the (001) AuGeP surface in C2, No. 5 (terminated by Ge over Au, from the bulk band edges) was studied in HSE, where its surface electron affinity equals 4.10 eV.
Within r2SCAN with HSE06 band edges, Al on Ge's site in TiGe2O6 in C2/c is found to have a unpaired electrons (charge +2) of 1, a unpaired electrons (charge +1) of 0.00, a unpaired electrons (charge 0) of 1 and a unpaired electrons (charge -1) of 0.00.